| formula | symmetry | method | result |
|---|---|---|---|
| NaLi2Bi | Fm-3m | r2SCAN+rVV10 | cell volume V (Z = 4) 332.3 Å³; volume per atom 20.77 Å³ |
| Y2GeSe4 | Fd-3m | r2SCAN+rVV10 | cell volume V (56 atoms) 1606 Å³; volume per atom 28.68 Å³ |